Q: What does r²SCAN+rVV10 give for LiZr$_{3}$Te$_{6}$ (R$\bar{3}$)?
A: The formation energy is -1.1 eV/atom.

Task: estimate the r²SCAN+rVV10 result for NaAlTe$_{2}$ (Fdd2).
Answer: formation energy -0.8 eV/atom

Q: What does r²SCAN+rVV10 give for Rb$_{4}$KBi$_{2}$ (R$\bar{3}$m)?
A: The formation energy is -0.5 eV/atom.

Q: What does r2SCAN meta-GGA give for LiAuS (Fddd)?
A: The formation energy is -0.8 eV/atom.